compound; space group; method; result
NaMgSb; P4/nmm; PET-OMAD-S+D3(BJ) (machine-learned potential); unit cell volume (6 atoms) 151.4 Å³
C9H5ClN2OS; P-1; r2SCAN+rVV10; "cell volume (Z = 2) 445.4 Å³; volume per atom 11.72 Å³"